Computed values

compound; symmetry; functional; result
Au2Cu; P-1; DFT (PBEsol); conventional cell volume (Z = 1) 45.45 Å³
HfTa₂N; P4/nmm; HSE12s+SOC; "conventional cell volume 120.8 Å³; number of atoms in the cell 8"
hexagonal perovskite Ba₅Nb₄O₁₅; -; HSE06+D3; "conventional cell volume (Z = 1) 332.6 Å³; volume per atom 13.86 Å³"
fcc Cu; -; MEAM (force field); "conventional cell volume 47.18 Å³; number of atoms in the cell 4"